DFT results

* Zr3B4 (Immm): DFT-r2SCAN D_calc 6.20 g/cm3, E_coh 6.85 eV atom⁻¹, DOS at the Fermi level 0.41 per eV per atom